r²SCAN-L predicts that AgCuAsO4 in No. 82 (remark: other calculations of this phase find no net moment) has a net magnetic moment of 1.00 μB/formula unit. r²SCAN+U gives iron vanadium oxide (FeV3O9) in No. 176 a total magnetic moment of 0.00 μB/formula unit.